## CaScHf$_3$N$_5$ (calcium scandium hafnium nitride) (#12)
DFT-r2SCAN results
total magnetic moment: 0.00 μB/formula unit

## NaNdSe$_2$ (sodium neodymium selenide) (#166)
PBEsol+SOC results
remark: other calculations of this phase find no net moment
total magnetic moment: 2.96 μB/formula unit

## CuPdOSe (#129)
DFT-r2SCAN results
total magnetic moment: 0.00 μB/formula unit

## Ag$_2$FeSnS$_4$ (silver iron tin sulfide) (#6)
r2SCAN+rVV10 results
total magnetic moment: 0.00 μB/formula unit